Calculated properties

DFT (r2SCAN) run on ScBN₂ in R3m finished: unit cell volume (hexagonal axes, 12 atoms) = 120.6 Å³, volume per atom = 10.05 Å³
DFT-PBEsol run on Zr₂NiBiP in P6₃/mmc finished: unit cell volume = 186.3 Å³, number of atoms in the cell = 10
PET-OMat-S (machine-learned potential) run on SrPH in R3m finished: cell volume V (hexagonal axes, 9 atoms) = 189.4 Å³
DFT-PBEsol run on ordered W₀.₅Mo₀.₅Co₃ in P-6m2 finished: cell volume V (8 atoms) = 88.75 Å³
DFT-PBEsol run on UFe₄Al in F-43m (remark: doubtful) finished: unit-cell volume = 314.3 Å³, number of atoms in the cell = 24
DFT (r2SCAN) run on Hf4AlC2Te in P-6m2 finished: conventional cell volume = 136.4 Å³, number of formula units Z = 1
DFT (r2SCAN) run on half-Heusler LuPtBi finished: volume of the conventional unit cell = 288.8 Å³, number of atoms in the cell = 12
DFT-PBEsol run on Y2Rh3Ge in R-3m finished: cell volume (hexagonal axes) = 310.5 Å³, number of formula units Z = 3
N12 run on ordered GaP₀.₈Sb₀.₂ in Cm finished: cell volume = 426.2 Å³, number of atoms in the cell = 20
DFT (r2SCAN) run on Hf₂N in P4₂/mnm finished: cell volume V = 92.16 Å³, number of formula units Z = 2
DFT (r2SCAN) run on Nb₇C₂ in C2/m finished: volume of the unit cell (Z = 2) = 281.3 Å³, volume per atom = 15.63 Å³
SCAN run on SnPtSe4 in Imma finished: cell volume (Z = 4) = 606.4 Å³
DFT-PBEsol run on Cu2AgSn in Fm-3m finished: unit cell volume (16 atoms) = 244.7 Å³, volume per atom = 15.29 Å³
r2SCAN+rVV10 run on TiCdAl38Sb40 in P-4 finished: unit cell volume (80 atoms) = 2348 Å³
rVV10 run on Sb₂CrS₆ in C2/m finished: conventional cell volume (18 atoms) = 404.4 Å³
r2SCAN+rVV10 run on SnGeS₂ in Pmc2₁ finished: volume of the unit cell = 181.4 Å³, number of formula units Z = 2, volume per atom = 22.68 Å³